DFT results

compound & space group & theory & result \\
\hline
La$_2$Al$_2$Pb$_3$Ge & P3m1, no. 156 & DFT-HSE06 & cell volume V 226.8 Å³; number of formula units Z 1 \\
FeRe2O8 & C2/m & r²SCAN+U+rVV10 & cell volume 317.5 Å³; number of atoms in the cell 22; volume per atom 14.43 Å³ \\
zinc-blende CuO & - & PET-MAD-S 1.6 (machine-learned potential) & unit cell volume (Z = 4) 89.21 Å³ \\
Ti$_3$SbN & Cmcm, no. 63 & DFT-r2SCAN & volume of the conventional unit cell (20 atoms) 296.8 Å³ \\
Sr2MnTaO6 & C2/m & r²SCAN+U & unit-cell volume 500.8 Å³; number of atoms in the cell 40 \\
LaAcN2 (lanthanum actinium nitride) & No. 7 & r²SCAN+rVV10 & unit cell volume (Z = 2) 159.4 Å³ \\
B2 NiZn & - & DFT-r2SCAN & volume of the conventional unit cell (Z = 1) 23.12 Å³ \\
YMg$_5$Pd$_3$Zn$_3$ & Imm2, no. 44 & PET-OMat-S (machine-learned potential) & cell volume V (24 atoms) 430.5 Å³ \\